According to r2SCAN+rVV10 shifted to the HSE06 gap, CsSr2PuCl8 [#47] has an energy at which direct absorption first reaches 1 per micrometre of 5.55 eV, a computed absorption edge offset above E_g of 2.05 eV, an energy at which direct absorption first reaches 10 per micrometre of 6.00 eV, a 589 nm absorption coefficient due to k-conserving transitions of 0.00 per μm and a theoretical maximum power conversion efficiency of a 0.5 μm thick solar cell from direct absorption of 0.0 %.
According to r2SCAN+SOC, Nb substituting for Ti in L12 TiPt3 [Pm-3m] (1 in 8) (remark: doubtful: it includes the strain energy of another functional's geometry) has a substitution energy of 1.36 eV.